Ga2MnMgO6 in R3 was studied in r2SCAN+U, where its rms vibrational amplitude of magnesium in the c direction at 298 K equals 0.071 angstrom, its Mg RMS displacement ⊥ c at 298 K equals 0.066 angstrom, its rms vibrational amplitude of manganese in the c direction at 298 K equals 0.053 angstrom, its Mn RMS displacement ⊥ c at 298 K equals 0.051 angstrom, its rms vibrational amplitude of gallium in the c direction at 298 K equals 0.063 angstrom and its Ga RMS displacement ⊥ c at 298 K equals 0.058 angstrom.
GaAsP (12.5% P)/In0.125Al0.75Ga0.125P0.8125Sb0.1875, pseudomorphic on GaAs(001) was studied in HSE06 with spin–orbit coupling, where its valence-band offset (first layer minus the second layer) equals 0.385 eV, its calculated bandgap of the first layer equals 1.40 eV and its calculated bandgap of the second layer equals 1.71 eV.
Within HSE06, AuNa4I5 in R-3m is found to have a volume of 32.7 Å³/atom.
Within r²SCAN, PdLi2Sb in F-43m is found to have a mean Bader atomic volume of lithium of 3.6 Å^3, a mean Bader atomic volume of palladium of 25.3 Å^3 and a mean Bader atomic volume of antimony of 31.4 Å^3.
Re2AgO8 in P-1 was studied in HSE06, where its maximum magnitude of the atomic-sphere moment μ(Ag) equals 0.56 μ_B.
Within r2SCAN+rVV10, Tl2AsOF5 in I4mm is found to have an energy spacing of the two uppermost valence bands of 0.00 eV.
TaAlPb2O6 in Fm-3m was studied in r²SCAN (remark: with spin-orbit coupling), where its ΔE vs. competing phases equals 58 meV atom⁻¹.
VNiPt4 in Cmmm was studied in r²SCAN, where its real part of the dielectric constant at a wavelength of 633 nm equals -16 and its imaginary part of the relative permittivity at 633 nm equals 45.